Computed values

r2SCAN+DMFT at 600 K with a fixed double counting predicts that rhombohedral Co4Fe5Ge [R-3m, #166] (double counting: fixed, bands: r2scan, kelvin: 600) has a relative resistivity variation (assumed scattering rate 1/τ → 0.1/τ) of 4 %, a S²σ (paramagnetic, DMFT, T = 600 K) of 1.4 μW/(cm K²) and an electronic contribution to the thermal conductivity of the paramagnetic phase at 600 K (DMFT) of 12.1 W/m·K.
r2SCAN+DMFT at 600 K with a fixed double counting predicts that monoclinic AlFe3Tb2 [P2_1, #4] (double counting: fixed, bands: r2scan, kelvin: 600) has a relative resistivity variation (assumed scattering rate 1/τ → 0.1/τ) of 9 % and an electronic contribution to the thermal conductivity of the paramagnetic phase at 600 K (DMFT) of 9.0 W/m·K.
r2SCAN+DMFT at 600 K with a fixed double counting gives trigonal Co3Fe2Ga [P-3m1, #164] a relative resistivity variation (assumed scattering rate 1/τ → 0.1/τ) of 5 %, a S²σ (paramagnetic, DMFT, T = 600 K) of 1.2 μW/(cm K²) and an electronic contribution to the thermal conductivity of the paramagnetic phase at 600 K (DMFT) of 10.0 W/m·K.